Q: What does SevenNet-0 (machine-learned potential) give for chalcopyrite ZnSnP2 [I-42d]?
A: The cell volume (16 atoms) is 372.7 Å³.

Task: estimate the r2SCAN result for C7 Si6 Sn1 [R3m].
Answer: cell volume (hexagonal axes) 466.2 Å³ and number of formula units Z 3

Q: What does PBEsol give for Al1 In1 O3 [P63/mmc]?
A: The cell volume is 109.3 Å³ and the number of formula units Z is 2.

Task: estimate the r2SCAN result for Ag1 F6 Ru1 [F-43m].
Answer: cell volume 482.9 Å³ and number of formula units Z 4

Q: What does r2SCAN+U+rVV10 give for Ti2ICl5 [Amm2]?
A: The cell volume is 436.2 Å³, the number of atoms in the cell is 16 and the volume per atom is 27.26 Å³.

Q: What does LDA give for PtAgCu2 [P2/m]?
A: The cell volume is 53.44 Å³, the number of formula units Z is 1 and the volume per atom is 13.36 Å³.

Task: estimate the vdW-DF result for γ-AgI.
Answer: cell volume 317.0 Å³ and number of formula units Z 4

Q: What does r2SCAN give for Mo1 O6 W1 [Pc]?
A: The cell volume is 213.4 Å³ and the number of formula units Z is 2.

Task: estimate the r2SCAN+rVV10 result for Ga1 Rh1 Sc2 [P4/mmm].
Answer: cell volume 69.92 Å³ and number of atoms in the cell 4

Q: What does r2SCAN give for vacancy-ordered double perovskite Cs2SnCl6 [Fm-3m]?
A: The cell volume (36 atoms) is 1152 Å³.

Q: What does HSE12 give for Pd1 V1 [Pmma]?
A: The cell volume is 54.97 Å³, the number of formula units Z is 2 and the volume per atom is 13.74 Å³.

Q: What does r2SCAN+rVV10 give for LiMgSb [P42/mmc]?
A: The cell volume (Z = 4) is 288.7 Å³.

Q: What does r2SCAN give for Ag8 Ba1 [Cmmm]?
A: The cell volume is 388.8 Å³, the number of formula units Z is 2 and the volume per atom is 21.60 Å³.

Task: estimate the r2SCAN result for Ce1 Co1 Cu1 [Pnma].
Answer: cell volume (12 atoms) 205.2 Å³ and volume per atom 17.10 Å³

Q: What does r2SCAN+rVV10 give for Fe3 Se5 Ta1 [P21]?
A: The cell volume is 406.8 Å³, the number of atoms in the cell is 18 and the volume per atom is 22.60 Å³.

Task: estimate the PBE result for In1 Ni3 Sn1 [Pnma].
Answer: cell volume (Z = 4) 306.0 Å³

Task: estimate the LDA result for Heusler Ni2ZrGa [Fm-3m].
Answer: cell volume (16 atoms) 213.1 Å³

Q: What does r2SCAN give for Mn3 Se4 [Cmmm]?
A: The cell volume (Z = 2) is 297.1 Å³.

Q: What does LDA give for Cl1 O1 Yb1 [R-3m]?
A: The cell volume (hexagonal axes, 18 atoms) is 310.2 Å³.

Q: What does SevenNet-0 (machine-learned potential) give for Nb2Mo3 [I4/mmm]?
A: The cell volume is 168.5 Å³ and the number of formula units Z is 2.

Task: estimate the PBEsol result for Pb1 Ra1 Se2 [R-3m].
Answer: cell volume (hexagonal axes) 398.3 Å³ and number of atoms in the cell 12

Q: What does r2SCAN give for Ba2LuBiO6 [C2/m]?
A: The cell volume (20 atoms) is 309.8 Å³.

Task: estimate the r2SCAN result for α-Al2O3 [R-3c].
Answer: cell volume (hexagonal axes, Z = 6) 255.0 Å³

Task: estimate the PBEsol result for Ag7 Pd2 [P-62m].
Answer: cell volume 146.6 Å³, number of formula units Z 1 and volume per atom 16.29 Å³

Q: What does LDA give for Na2TaNbO6 [R-3]?
A: The cell volume (hexagonal axes) is 344.6 Å³, the number of atoms in the cell is 30 and the volume per atom is 11.49 Å³.

Task: estimate the r2SCAN+rVV10 result for O4 Pb1 Se1 [C2/c].
Answer: cell volume (Z = 4) 338.9 Å³

Task: estimate the HSEsol result for In1 O1 Sr3 [Pm-3m].
Answer: cell volume (Z = 1) 137.4 Å³

Task: estimate the r2SCAN result for In1 La1 N8 Sc6 [C2/m].
Answer: cell volume (32 atoms) 403.7 Å³

Q: What does PBE+U give for LiNiIrO4 [P1]?
A: The cell volume is 304.9 Å³ and the number of formula units Z is 4.

Q: What does WC give for F5 Li1 Rb4 [R-3m]?
A: The cell volume (hexagonal axes) is 579.5 Å³ and the number of formula units Z is 3.

Q: What does r2SCAN give for Mo2 Ta1 Ti6 [C2/m]?
A: The cell volume (Z = 2) is 302.4 Å³.

Task: estimate the LDA result for AlB2-type LuB2.
Answer: cell volume 31.78 Å³ and number of formula units Z 1